C16H16Se4 in P21/c | r²SCAN+rVV10 | volume of the conventional unit cell 810.7 Å³ | number of atoms in the cell 72
La2Ni16Zn in R3m, rhombohedral | r²SCAN | volume of the conventional unit cell (hexagonal axes, Z = 3) 733.0 Å³
VRe in Pm-3m, cubic | r²SCAN | volume of the conventional unit cell (Z = 1) 27.57 Å³
KLaAuSb in F-43m, cubic | r²SCAN+rVV10 | volume of the conventional unit cell (16 atoms) 465.4 Å³
Ti2C in P4_2/mnm, tetragonal | r²SCAN | volume of the conventional unit cell (Z = 2) 78.87 Å³
GaB2N3 in P3m1, trigonal | r²SCAN | volume of the conventional unit cell (Z = 1) 46.01 Å³
AlIn2GaN2As2 in P2, monoclinic | PBE | volume of the conventional unit cell 153.3 Å³ | number of formula units Z 1 | volume per atom 19.16 Å³
TiW3 in P2/m, monoclinic | r²SCAN | volume of the conventional unit cell 63.45 Å³ | number of formula units Z 1
Ti3Pd2AuBN2 in P3m1, trigonal | r²SCAN | volume of the conventional unit cell 214.7 Å³ | number of formula units Z 2
CaAuSi in P4/nmm, tetragonal | SCAN | volume of the conventional unit cell (Z = 2) 128.8 Å³ | volume per atom 21.47 Å³
tetragonal Pt2Si | r²SCAN | volume of the conventional unit cell (6 atoms) 92.69 Å³
BiHf15Zr7Ge7O60 in Cm, monoclinic | r²SCAN | volume of the conventional unit cell (360 atoms) 3956 Å³
Sr3B2N4 in Pm-3m, cubic | r²SCAN+rVV10 | volume of the conventional unit cell 440.1 Å³ | number of atoms in the cell 27
Mo2As3 in C2/m, monoclinic | r²SCAN | volume of the conventional unit cell (20 atoms) 348.8 Å³
Pt4Ge3Si3 in P-6m2, hexagonal | PET-MAD-S 1.6 (machine-learned potential) | volume of the conventional unit cell 168.8 Å³ | number of formula units Z 1 | volume per atom 16.88 Å³
Fe2O3 in R-3c, rhombohedral | HSE03 | volume of the conventional unit cell (hexagonal axes) 260.8 Å³ | number of atoms in the cell 30 | volume per atom 8.693 Å³